WBeB (space group Pnma) | DFT-r2SCAN | magnetic moment 0.00 μB/formula unit
Hf2Mn3Ir (space group R-3m) | DFT-r2SCAN (remark: the magnetic order is undecided) | magnetic moment 0.00 μB/formula unit
Ni13Ga5 (space group C2/m) | DFT-r2SCAN | magnetic moment 0.27 μB/formula unit
ZrC53 (space group F-43m) | DFT-r2SCAN | magnetic moment 0.00 μB/formula unit
K4ZnAs2 (space group R-3m) | DFT-r2SCAN | magnetic moment 0.00 μB/formula unit
SrZr3CS5 (space group P21/c) | DFT-r2SCAN | magnetic moment 0.00 μB/formula unit
Cd2ZnTeO6 (space group P21/c) | DFT-r2SCAN | magnetic moment 0.00 μB/formula unit
Cd2CuZnO4 (space group P-42m) | DFT-PBEsol (remark: another spin order may be lower) | magnetic moment 1.00 μB/formula unit
Sc2Te3 (space group R-3) | DFT-r2SCAN | magnetic moment 0.00 μB/formula unit
CuP2 (space group P21/c) | r2SCAN+rVV10 | magnetic moment 0.00 μB/formula unit
Pb2TiTcO6 (space group Pc) | r2SCAN+U | magnetic moment 0.00 μB/formula unit
Y3Ge2 (space group P4/mbm) | DFT-r2SCAN (remark: the magnetic order is undecided) | magnetic moment 0.7 μB/formula unit
Tm2YbS4 (space group Pnma) | DFT-r2SCAN (remark: 4f moments left out; the magnetic order is undecided) | magnetic moment 0.1 μB/formula unit
NiCoF4 (space group Cmmm) | r2SCAN+U | magnetic moment 1.00 μB/formula unit
Gd4CdCoS8 (space group F-43m) | PBE+U (remark: another spin order may be lower) | magnetic moment 31.00 μB/formula unit
tetragonal spinel Zn2GeO4 | DFT-r2SCAN | magnetic moment 0.00 μB/formula unit